Computed values

Q: What does r²SCAN give for CsTaP2 (space group I-42d, No. 122)?
A: The volume of the unit cell is 561.9 Å³ and the number of atoms in the cell is 16.